Simulation summary

With DFT (r2SCAN), we obtain for hexagonal Ti4GeN3 (P6_3/mmc) a cell volume of 177.4 Å³ and a number of atoms in the cell of 16. Calculations on InGa5N6 (P3m1) with DFT (r2SCAN) yield a cell volume of 144.5 Å³ and a number of formula units Z of 1. With hybrid DFT (HSE06), we obtain for tetragonal InRh2Mn (P4/mmm) a cell volume (4 atoms) of 61.60 Å³. Calculations on Te3I (C2/m) with rev-vdW-DF2 yield a cell volume (Z = 4) of 560.8 Å³. Calculations on tetragonal LaSeBr (P4/nmm) with vdW-DF3-opt2 yield a cell volume of 163.0 Å³ and a number of formula units Z of 2. Calculations on tetragonal CaSO4 (I4_1/a) with hybrid DFT (HSE06) yield a cell volume of 277.0 Å³ and a number of formula units Z of 4. With BEEF-vdW, we obtain for CsCl-type LuPd (Pm-3m) a cell volume (Z = 1) of 41.72 Å³. Calculations on Ge2N2O (Cmc21) with PET-OMat-S (machine-learned potential) yield a cell volume (20 atoms) of 285.1 Å³. With DFT (PBE), we obtain for FeSc(BO3)2 (R-3) a cell volume (hexagonal axes, Z = 3) of 293.1 Å³. With MACE-MPA-0 (machine-learned potential), we obtain for YAlN2 (P3m1) a cell volume (Z = 2) of 115.1 Å³. Calculations on tetragonal Zr2MgSi2 (P4/mbm) with DFT (r2SCAN) yield a cell volume (Z = 2) of 182.5 Å³. With DFT (r2SCAN), we obtain for tetragonal Ti2Ge (I4/mcm) a cell volume of 193.8 Å³ and a number of formula units Z of 4.